Calculated properties

crystal  symmetry  theory  remark  result
N8Ta5V3  Fmm2, #42  r2SCAN  -  volume of the unit cell (Z = 4) 643.0 Å³
Cd4Se2SnTe3  R3m, #160  PET-OMAD-S (machine-learned potential)  -  volume of the unit cell (hexagonal axes) 771.2 Å³; number of formula units Z 3; volume per atom 25.71 Å³
Se4Te2TiZr2  C2/m, #12  rev-vdW-DF2  -  volume of the unit cell 473.8 Å³; number of formula units Z 2; volume per atom 26.32 Å³
Cr2Rh2Tm  Fddd, #70  PBE  -  volume of the unit cell 713.2 Å³; number of atoms in the cell 40
Cd3S2Se  P3m1  PBEsol  -  volume of the unit cell 310.9 Å³; number of atoms in the cell 12
cadmium hexafluorozirconate  Fm-3m, #225  r2SCAN  -  volume of the unit cell 606.3 Å³; number of formula units Z 4; volume per atom 18.95 Å³
Pb5SnTe6  C2/m  PBEsol  -  volume of the unit cell 788.6 Å³; number of formula units Z 2; volume per atom 32.86 Å³
AgNa3O3  P42/mnm, #136  PBEsol  -  volume of the unit cell (28 atoms) 402.2 Å³
Cl2HfI4Rb2  C2/m, #12  vdW-DF-cx  -  volume of the unit cell (Z = 2) 666.8 Å³
stannite Cu2SiTe4Zn  I-42m, #121  r²SCAN+rVV10  -  volume of the unit cell (16 atoms) 418.9 Å³
rock salt magnesium selenide  Fm-3m, #225  SCAN  -  volume of the unit cell 163.6 Å³; number of formula units Z 4; volume per atom 20.45 Å³
NbSi2Ta2Zr  Cm, #8  r2SCAN  -  volume of the unit cell 201.6 Å³; number of formula units Z 2
CaGeLa2O6  P21/c, #14  PBE  -  volume of the unit cell (20 atoms) 270.4 Å³
CdZn7S5Se3  P3m1  SevenNet-0 (machine-learned potential)  -  volume of the unit cell 354.9 Å³; number of formula units Z 1
Ga2SiTe  I-42d, #122  r²SCAN+rVV10  -  volume of the unit cell (16 atoms) 407.8 Å³
K2BaCu4F16  P422  r2SCAN  -  volume of the unit cell 365.0 Å³; number of formula units Z 1; volume per atom 15.87 Å³
Cl2CsLi  P4/nmm, #129  PET-OMat-S (machine-learned potential)  -  volume of the unit cell 236.2 Å³; number of formula units Z 2
pseudo-hollandite Cr5Se8Tl  -  HSE06+D3  D3 may have made this false  volume of the unit cell (28 atoms) 587.2 Å³
Al3AuIn2Se8  P-4, #81  PBEsol  -  volume of the unit cell 355.8 Å³; number of formula units Z 1
CuGeHf  P63/mmc, #194  PBEsol  -  volume of the unit cell 93.27 Å³; number of atoms in the cell 6
AlCs3EuTe4  C2, #5  PBE  -  volume of the unit cell 933.7 Å³; number of atoms in the cell 18; volume per atom 51.87 Å³
calcium magnesium nitride  P-3m1, #164  PBE  -  volume of the unit cell 66.94 Å³; number of formula units Z 1
RuPtP  F-43m  r2SCAN  -  volume of the unit cell 172.9 Å³; number of atoms in the cell 12
HfPtSSe3  P3m1  LDA  -  volume of the unit cell (Z = 1) 128.2 Å³; volume per atom 21.36 Å³
Ag2CuNi3Sn2  Pmm2, #25  MACE-MPA-0 (machine-learned potential)  doubtful: it relaxed to a cell whose proportions differ from the given one's by over 8%  volume of the unit cell 121.5 Å³; number of formula units Z 1
AsCdGeP  I212121, #24  r²SCAN+rVV10  -  volume of the unit cell (16 atoms) 376.3 Å³
GaIr2Mg  P4/mmm, #123  TM  -  volume of the unit cell (Z = 1) 55.78 Å³
BHgMg2N3  P63/mmc, #194  PBEsol  -  volume of the unit cell 197.2 Å³; number of atoms in the cell 14
antiperovskite AlCe3N  Pm-3m, #221  r2SCAN  -  volume of the unit cell (5 atoms) 118.5 Å³
As3Sb  Pm, #6  PET-OMat-S (machine-learned potential)  -  volume of the unit cell 99.01 Å³; number of formula units Z 1; volume per atom 24.75 Å³
AgGaS4Zn2  I-42m, #121  HSE06  -  volume of the unit cell 332.4 Å³; number of atoms in the cell 16
ordered CrSI0.5Cl0.5  Pmm2, #25  r²SCAN+rVV10  -  volume of the unit cell 136.7 Å³; number of atoms in the cell 6